First-principles data

Ga2SbAs (space group P3m1), P3m1 order with 12% unlike pairs
functional: DFT-PBE
remark: doubtful: it includes the strain energy of another functional's geometry
energy relative to the P3m1 order with 25% unlike pairs: -1.254 meV/atom

gallium aluminum nitride GaAlN2 (space group #156), P3m1 ordering, 12% unlike pairs
functional: DFT-PBE
energy relative to the P3m1 order with 25% unlike pairs: -0.710 meV/atom